First-principles data

the Ag (111)–single-layer MoS₂ interface was studied in r2SCAN+rVV10, where its rigid work of separation equals 0.724 J/m², its monolayer–substrate separation equals 2.666 angstrom, its work function Φ of the contact equals 4.542 eV and its vacuum level change (sheet-covered minus bare surface) equals 0.009 eV. Oxygen on the nitrogen site (O_N) in monoclinic MgN₅O₂P₃Sr (space group P2₁/c, no. 14) (4e site, x = 0.32, y = 0.02, z = 0.7, in the growth limit that most favours the defect) was studied in r2SCAN with HSE06 band edges, where its E_f(q = 0, E_F = E_VBM) equals 1.99 eV and its E_f(q = -1, E_F = E_VBM) equals 4.86 eV. Within r2SCAN+rVV10 with HSE06 band edges, carbon incorporated on the arsenic sublattice (C_As) in hexagonal AsBaLi (space group P6̄m2, no. 187) is found to have a charge-state transition level (0/-1) referenced to the VBM of 0.89 eV and a charge-state transition level (0/-1) under the CBM of 0.34 eV. Within N12, tetragonal Cu₄YZn₂ (space group I4/mmm, no. 139) is found to have a D(E) averaged from about 0.2 eV below to about 0.2 eV above E_F of 0.473 states/eV per atom. rhombohedral Cu₄In₃LaO₈ (space group R3̄m, no. 166) was studied in vdW-DF (remark: doubtful: it includes the strain energy of another functional's geometry), where its formation energy referenced to the R3̄m phases of LaCuO₂ and InCuO₂ equals 47.31 meV per atom. Within DFT (r2SCAN), monoclinic HfRuTi₄ (space group C2/m, no. 12) is found to have a real part of the dielectric constant at a wavelength of 633 nm of 6.0 and an Im(ε) at 633 nm of 27. monoclinic La₂LiNpS₆ (space group P2₁/c, no. 14) was studied in DFT (r2SCAN), where its energy above hull (E_hull) equals 85 meV per atom, its cohesive energy equals 5.16 eV per atom, its mass density equals 5.03 g/cm3 and its formation energy with SOC equals -2.022 eV per atom. Within rVV10, orthorhombic MoNb₂Se₁₆V₄W (space group Amm2, no. 38) is found to have a mass density of 6.186 g/cm3, a mean nearest-neighbour distance of 2.558 angstrom, a cell length a of 12.90 angstrom, a unit-cell parameter b of 6.813 angstrom, a c lattice constant of 11.81 angstrom and an average Se-site bond length (3 nearest neighbors) of 2.568 angstrom. Within r2SCAN+rVV10, triclinic AlH₄KO₁₄P₄ (space group P1̄, no. 2) (300 K) is found to have a frequency ω at which the normalized cumulative κ_L reaches 50% of 60 cm⁻¹. Within r2SCAN+rVV10, monoclinic AsTe₂ (space group C2/m, no. 12) is found to have an interband contribution to ε_2 at 0.5 eV of 25, an interband contribution to ε_2 at 0.75 eV of 12, an interband contribution to ε_2 at 1 eV of 12, an interband contribution to ε_2 at 1.25 eV of 16, an interband contribution to ε_2 at 1.5 eV of 22 and an interband contribution to ε_2 at 2 eV of 36. Within DFT (r2SCAN), monoclinic LiO₂Pr (space group P2₁/c, no. 14) is found to have a stiffness matrix element C46 of 2.6 GPa. Within DFT (r2SCAN), rhombohedral Ca₄In₂Zn (space group R3̄m, no. 166) is found to have an ω_p of 2.61 eV, a v_F,rms of 3.35 ×10⁵ m/s, a ρ_0λ product of 27.2 ×10⁻¹⁶ Ω m², a minimum plasma frequency of 2.37 eV, a plasma frequency along the direction where it is highest of 2.72 eV and a resistivity × MFP along the best axis of 25.2 ×10⁻¹⁶ Ω m². Within DFT (r2SCAN), tetragonal C₂CuNaO₁₀Ra₄ (space group I4̄2m, no. 121) is found to have a distance between the nearest carbon and oxygen atoms of 1.28 angstrom, a distance between the nearest copper and oxygen atoms of 1.85 angstrom, a distance between the nearest sodium and oxygen atoms of 2.31 angstrom and a distance between the nearest radium and oxygen atoms of 2.81 angstrom. tetragonal In₅Ir (space group I4/mcm, no. 140) was studied in DFT (r2SCAN), where its reflectance at 450 nm equals 60 %, its reflectance at 550 nm equals 63 %, its reflectance at 633 nm equals 62 % and its reflectance at 650 nm equals 60 %. Within DFT (r2SCAN), monoclinic B₂Eu₃O₆ (space group C2/c, no. 15) (600 K) is found to have a cubic anharmonicity of the forces at classical thermal amplitudes as a percentage of the harmonic term of 21, a four-phonon share of heat-carrying phonon scattering in per cent of 17 and a coherence contribution to lattice thermal conductivity in percent of 25. Within DFT (r2SCAN), HfTi2AlC (space group P4/mmm) is found to have an EFG V_zz (Hf) of -51.6 ×10²¹ V/m², an asymmetry parameter η of the Hf EFG tensor of 0.00, a size of the Hf NMR quadrupolar coupling C_Q of 4208 MHz, a highest Hf NQR frequency of 902 MHz, an EFG V_zz (Ti) of -12.7 ×10²¹ V/m² and an asymmetry parameter η of the Ti EFG tensor of 0.07. orthorhombic Ba₃Ca₄Sn₄ (space group Immm, no. 71) was studied in DFT (r2SCAN), where its energy above hull (E_hull) equals 12 meV per atom, its cohesive energy equals 3.30 eV per atom, its mass density equals 4.31 g/cm3 and its formation energy with SOC equals -0.803 eV per atom. monoclinic CuO₉Sb₂Sr₃ (space group C2/m, no. 12) was studied in r2SCAN+U, where its cell volume per atom equals 12.8 Å^3/atom. Tin incorporated on the arsenic sublattice (Sn_As) in monoclinic As₂IrRhTi₂ (space group Pm, no. 6) (Wyckoff site 1b, x = 0.62, y = 0.5, z = 0.38, growth conditions minimizing the defect formation energy) was studied in r2SCAN with HSE06 band edges, where its E_f(q = 0, E_F = E_VBM) equals 0.71 eV and its E_f(q = -1, E_F = E_VBM) equals 0.73 eV. orthorhombic AlGa₂NiPt₂Ti₃ (space group Amm2, no. 38) was studied in DFT (r2SCAN), where its magnetization M equals 0.00 Bohr magnetons per atom. The hydrogen interstitial (Hᵢ) in monoclinic GaLaTe₂ (space group P2₁/m, no. 11) was studied in DD-RSH-CAM (remark: further charges may be stable), where its charge-state transition level (+1/-1) referenced to the VBM equals 0.99 eV and its charge-state transition level (+1/-1) under the CBM equals 0.38 eV. hexagonal Al₂Hf₆Ni (space group P6̄2m, no. 189) was studied in DFT (r2SCAN), where its ω_p equals 3.86 eV, its v_F,rms equals 3.78 ×10⁵ m/s, its ρ_0λ product equals 13.5 ×10⁻¹⁶ Ω m², its minimum plasma frequency equals 1.90 eV, its plasma frequency along the direction where it is highest equals 6.12 eV and its resistivity × MFP along the best axis equals 5.70 ×10⁻¹⁶ Ω m². monoclinic AgBa₂In₂ (space group C2/m, no. 12) was studied in DFT (r2SCAN), where its reflectance at 450 nm equals 47 %, its reflectance at 550 nm equals 45 %, its reflectance at 633 nm equals 50 % and its reflectance at 650 nm equals 51 %. Within DFT (r2SCAN), the (100) surface of SrAu2Al (space group Pnma) (ending in Au over SrAu) is found to have a WF of 3.55 eV.